DFT results

crystal, symmetry, method, result, lab value
Ca₂CdWO₆, No. 14, r2SCAN+U, density 6.20 g/cm³, -
K2HfO3, Cmcm, r²SCAN, density 4.76 g/cm³; energy above competing phases 5 meV/atom; cohesive energy 5.48 eV/atom, -
Cu2P2O7, C2/m, PBEsol, density 3.21 g/cm³, Cu2P2O7 (C2/c): density = 4.15 g/cm³
LaNi2Al2, I4/mmm, r²SCAN, density 5.72 g/cm³; cohesive energy 4.56 eV/atom; states at Fermi level 0.88 per eV per atom, -
CaHfN₂, No. 166, r²SCAN, density 7.88 g/cm³; energy above competing phases -183 meV/atom; cohesive energy 6.32 eV/atom, -
LiLu₅Se₈, No. 2, r2SCAN+rVV10, density 7.12 g/cm³; cohesive energy 5.31 eV/atom, -
BiInF₈, No. 180, r2SCAN+rVV10, density 4.76 g/cm³; energy above competing phases 51 meV/atom; cohesive energy 3.50 eV/atom, -
SbXeF₉, No. 1, r2SCAN+D4, density 4.16 g/cm³; energy above competing phases 48 meV/atom, "SbXeF9 (monoclinic, P21/c): density = 3.92 g/cm³"
MnInAsSe, No. 160, r²SCAN, density 4.99 g/cm³; energy above competing phases 51 meV/atom; cohesive energy 3.37 eV/atom, -
RaHfBr₆, No. 148, r2SCAN+rVV10, density 5.19 g/cm³; energy above competing phases 42 meV/atom; cohesive energy 4.04 eV/atom, -
Sc₃Pt₃AlSi₂, No. 189, PBE, density 8.86 g/cm³; energy above competing phases 14 meV/atom; cohesive energy 5.77 eV/atom; states at Fermi level 0.46 per eV per atom, -
CsIO3, R3m, r²SCAN, density 4.96 g/cm³; energy above competing phases -102 meV/atom; cohesive energy 3.11 eV/atom, CsIO3 (phase not stated): density = 4.934 g/cm³ (293 K)
Mg₂VH₆, No. 136, r²SCAN, density 2.05 g/cm³; energy above competing phases 31 meV/atom; cohesive energy 2.70 eV/atom, -
CaC2-type LuC₂, -, r2SCAN+rVV10, density 8.77 g/cm³; energy above competing phases 96 meV/atom; cohesive energy 7.01 eV/atom; states at Fermi level 0.22 per eV per atom, density = 8.728 g/cm³ (X-ray)
Zn2Mn3O8, R-3m, r2SCAN+U, density 5.20 g/cm³, Zn2Mn3O8 (ordered spinel): density = 5.06 g/cm³ (X-ray density)
EuZrN₂, No. 227, r²SCAN, density 8.10 g/cm³; energy above competing phases 20 meV/atom; cohesive energy 6.07 eV/atom; states at Fermi level 0.53 per eV per atom, -